First-principles data

crystal & space group & functional & net spin moment [Bohr magnetons per atom] \\
\hline
Ge$_{2}$LaPd$_{2}$ & I4/mmm & r2SCAN & 0.00 \\